Calculated properties

1. Y2Au4Zn5 [Fmmm]: r2SCAN interband contribution to ε_2 at 3 eV 10, interband contribution to ε_2 at 5 eV 6.7
2. Sr2MgPd3Ga4 [P-4m2]: r2SCAN interband contribution to ε_2 at 3 eV 4.3, interband contribution to ε_2 at 5 eV 3.9
3. MgNi3As2 [C2/m]: r2SCAN interband contribution to ε_2 at 3 eV 12, interband contribution to ε_2 at 5 eV 8.3